Simulation summary

With phonons alone in r2SCAN, at 300 K, we obtain for SrCaZn [P4/nmm] an electron λ_mfp (300 K, r2SCAN, any SOC correction applied) of 7.7 nm and an intrinsic (phonon-limited) resistivity ρ at 300 K of 25.62 μΩ cm.

Calculations on HfZrSb [Pnma] with the Boltzmann equation for a metal (on r2SCAN's electron-phonon coupling, with PBEsol's spin-orbit correction) yield an electron λ_mfp (300 K, r2SCAN, any SOC correction applied) of 3.6 nm, an intrinsic (phonon-limited) resistivity ρ_e-ph at T = 300 K (r²SCAN plus SOC correction, if any) of 64.05 μΩ cm, a r2SCAN resistivity of a square wire of width 8 nm at 300 K, including any spin-orbit correction of 65.2 μΩ cm, an electron transport relaxation time τ_tr at 300 K (Drude model, r2SCAN, incl. any SOC correction) of 9.7 fs, a ratio of the resistivity along the least conductive direction to that along the most conductive of 1.71 and a phonon-limited electrical resistivity at 300 K in the lowest-resistivity direction of 48.25 μΩ cm.